Simulation summary

TiNb6Mn2 in C2/m was studied in r2SCAN, where its elastic stiffness C46 equals 1.2 GPa.
BaGeF in R-3m was studied in r2SCAN, where its elastic stiffness C11 equals 90.8 GPa, its elastic stiffness C12 equals 36.2 GPa, its elastic stiffness C13 equals 31.8 GPa, its elastic stiffness C33 equals 92.4 GPa, its elastic stiffness C44 equals 33.4 GPa and its elastic stiffness C14 equals 8.9 GPa.
Within r2SCAN, La<sub>2</sub>Si<sub>3</sub>O<sub>9</sub> in C2/m is found to have an elastic stiffness C11 of 357 GPa, an elastic stiffness C12 of 127 GPa, an elastic stiffness C13 of 128 GPa, an elastic stiffness C22 of 300 GPa, an elastic stiffness C23 of 104 GPa and an elastic stiffness C33 of 210 GPa.
C<sub>15</sub>H<sub>12</sub>BrNO in P2<sub>1</sub> was studied in r2SCAN+rVV10, where its elastic stiffness C11 equals 32.4 GPa, its elastic stiffness C12 equals 5.2 GPa, its elastic stiffness C13 equals 6.2 GPa, its elastic stiffness C22 equals 15.5 GPa, its elastic stiffness C23 equals 13.4 GPa and its elastic stiffness C33 equals 16.1 GPa.